DFT results

When Pt3Al2 (Pnma) is calculated with DFT-PBE, the net moment per formula unit is 0.00 μB.
We ran DFT (r2SCAN) on Hf4GeC2 (Cmcm) and found that its total magnetic moment per formula unit is 0.00 μB.
When the lanthanum yttrium beryllium oxide LaY3Be2O8 (P21) is calculated with DFT (r2SCAN), the net magnetisation per formula unit is 0.00 μ_B.
When NaCl-type YBi is calculated with DFT-PBE, the net moment per formula unit is 0.00 μB.
We ran r2SCAN+rVV10 on GaAsS4 (I-4) and found that its net magnetic moment is 0.00 μB per formula unit.
We ran DFT (r2SCAN) on orthorhombic Pb2Sb2O7 (Ima2) and found that its total spin moment is 0.00 μB/formula unit.
We ran r2SCAN+rVV10 on RbSbTe2 (R-3m) and found that its magnetic moment per formula unit is 0.00 μB.
When CsCuTeS7 (P21) is calculated with DFT-PBEsol, the total spin moment is 0.00 μB per formula unit.
When the Li-Pd-Pt compound Li4PdPt3 (P-6m2) is calculated with r2SCAN+rVV10, the net moment per formula unit is 0.00 μB.
When hexagonal Mn5Si3 (P63/mcm) is calculated with DFT (r2SCAN), the total magnetic moment is 14.02 μB/formula unit.
We ran DFT (r2SCAN) on the aluminum phosphide AlP (Fd-3) and found that its magnetic moment per formula unit is 0.00 μB.
We ran r2SCAN+U on KTlTi2V2O10 (Pna21) and found that its net magnetic moment is 0.00 μB/formula unit.